Calculated properties

Crystal  Symmetry  Method  Mean Bader basin volume (Ta) [Å³]  Mean Bader basin volume (Ru) [Å³]  Mean Bader basin volume (Ge) [Å³]
Ta₃Ru₄Ge  Pmmm  r2SCAN  13.1  17.1  14.0